CaLuAu2 in Fm-3m by r²SCAN => ΔEf -0.83 eV/atom